DFT results

r2SCAN predicts that orthorhombic MoBe in Cmcm, #63 has a compression modulus of 223 GPa.

HSE06 + SOC gives tetragonal Ga4GeSb2Te in I-42m, #121 an intrinsic a-axis thermopower at 600 K of -303 μV K⁻¹, an intrinsic a-axis thermopower at 900 K of -227 μV K⁻¹, a Seebeck tensor component S_cc at 600 K without doping of -251 μV K⁻¹ and a Seebeck tensor component S_cc at 900 K without doping of -170 μV K⁻¹.

r²SCAN with HSE06 band edges gives Al replacing Sn (Al_Sn) in orthorhombic ZnSnAsP in I212121, #24 (growth conditions giving the lowest defect formation energy) a formation energy at the VBM for charge state 0 of 0.72 eV and a formation energy at the VBM for charge state -1 of 0.74 eV.

PET-OMAD-S (machine-learned potential) predicts that triclinic Pt5Si in P-1, #2 has an atomic volume of 14.7 Å³/atom.

EAM (force field) gives TaTi5Pt2 in P-4m2 an atomic volume of 17.4 Å³/atom.

r2SCAN gives rhombohedral Mg2ZrZn9 in R-3m, #166 a Zr quadrupolar coupling constant C_Q (absolute value) of 13.6 MHz and a max. NQR freq. (Zr) of 4.07 MHz.

HSE06 gives Cl replacing O (Cl_O) in leiteite (zinc metaarsenite) (Wyckoff position 4e at (0.01, 0.23, 0.81)) a (+/0) thermodynamic transition level above the valence band edge of 3.30 eV, a (+/0) thermodynamic transition level below the conduction band edge of 1.54 eV, a (0/-) thermodynamic transition level above the valence band edge of 3.52 eV and a (0/-) thermodynamic transition level below the conduction band edge of 1.33 eV.

r2SCAN gives GeB4O7 in Pmn21 (at 600 K) a 50% thermal conductivity accumulation frequency at 100 nm grain size of 157 cm^-1 and a 90% thermal conductivity accumulation frequency at 100 nm grain size of 616 cm^-1.

r²SCAN+rVV10 with HSE06 band edges gives Ni replacing Al (Ni_Al) in tetragonal Al2SbAs in I-42d, #122 a (+/0) thermodynamic transition level above the valence band edge of 0.05 eV, a (+/0) thermodynamic transition level below the conduction band edge of 1.78 eV, a (0/-) thermodynamic transition level above the valence band edge of 0.64 eV, a (0/-) thermodynamic transition level below the conduction band edge of 1.19 eV, a (-/2-) thermodynamic transition level above the valence band edge of 1.67 eV and a (-/2-) thermodynamic transition level below the conduction band edge of 0.16 eV.

r2SCAN predicts that La2MgNi2 in P4/mbm has an atomic volume of 22.6 Å³/atom.

r2SCAN gives KNdW2O8 in C2/m a nearest-neighbour W–O distance of 1.77 Å, a nearest-neighbour Nd–O distance of 2.43 Å and a nearest-neighbour K–O distance of 2.57 Å.

PET-OMat-S (machine-learned potential) predicts that TiV2CN2 in P3m1 (on the lattice of TiW2CN2) has a lowest optical phonon frequency at Γ (imaginary shown as negative) of 129.2 cm^-1.